First-principles data

formula; space group; case; functional; net spin moment [μB/atom]
tetragonal Mg2SnGeP4; I-4, tetragonal; -; hybrid DFT (HSE06); 0.00
rhombohedral PuWN3; R3c, rhombohedral; -; DFT (r2SCAN); 1.00
rhombohedral Mn2Ni3Ge; R-3m, rhombohedral; -; DFT (r2SCAN); 0.00
PaSe2I2; C2/m; -; r2SCAN+rVV10; 0.20
tetragonal TaPd4; I4/m, tetragonal; -; DFT (PBEsol); 0.00
tetragonal CrRu5Al4; P4/mmm, tetragonal; -; DFT (r2SCAN); 0.11
MnFeCo4Ga2; R3m; +3.6% biaxial strain in the (11-20) plane, other dimensions held; DFT (r2SCAN); 1.32
tetragonal Mn2RuAuSb2; P-4m2, tetragonal; +1% strain applied along the [110] axis; PBEsol+SOC; 1.18